{"formula": "Ba3O2P2Se6", "sg": "P-3m1", "case": "under biaxial strain of -0.75% in the (0001) plane", "xc": "r2SCAN meta-GGA", "strain along the (0001) plane normal [%]": 0.366}
{"formula": "NNiSr", "sg": "Pnma", "case": "double counting: following, bands: pbesol, kelvin: 600", "xc": "PBEsol+DMFT at 600 K", "percentage of magnetic-ion-derived states at the poorer edge of the DMFT gap Eg, reported as 0 if Eg is zero or set by a wide band [%]": 0.00}
{"formula": "Ni6In2SnSb", "sg": "P2", "case": "Pb substituting for In (site 2 of 2), 1 in 6", "xc": "r2SCAN meta-GGA", "electronic density of states near the Fermi level (within about 0.4 eV) [states/eV per atom]": 0.572}
{"formula": "Cs2O12SrV4", "sg": "P4/mmm", "xc": "r2SCAN meta-GGA", "V–O nearest-neighbor distance [Å]": 1.64, "Sr–O nearest-neighbor distance [Å]": 2.62, "Cs–O nearest-neighbor distance [Å]": 3.22}
{"formula": "AuBaGdSe3", "sg": "Cmcm", "xc": "r2SCAN+rVV10", "single-crystal elastic constant C44 [GPa]": 13.8, "single-crystal elastic constant C55 [GPa]": 25.1, "single-crystal elastic constant C66 [GPa]": 37.4}
{"formula": "Ba2In", "sg": "Pnma", "case": "(100)-oriented surface, 11.7-Å-thick slab", "xc": "vdW-DF-cx", "work function Φ [eV]": 0.69}
{"formula": "NTi2Zn", "sg": "P63/mmc", "xc": "r2SCAN meta-GGA", "plasma energy [eV]": 3.61, "RMS Fermi velocity [×10⁵ m/s]": 3.76, "ρ·λ [×10⁻¹⁶ Ω m²]": 14.9, "minimum unscreened plasma frequency [eV]": 2.64, "maximum Drude plasma frequency [eV]": 4.01, "product of resistivity and electron mean free path along the most favourable axis [×10⁻¹⁶ Ω m²]": 12.2}
{"formula": "Ag3Ca", "sg": "Pmmn", "xc": "r2SCAN meta-GGA", "plasma energy [eV]": 5.88, "RMS Fermi velocity [×10⁵ m/s]": 8.96, "ρ·λ [×10⁻¹⁶ Ω m²]": 13.3, "minimum unscreened plasma frequency [eV]": 5.47, "maximum Drude plasma frequency [eV]": 6.38, "product of resistivity and electron mean free path along the most favourable axis [×10⁻¹⁶ Ω m²]": 11.6}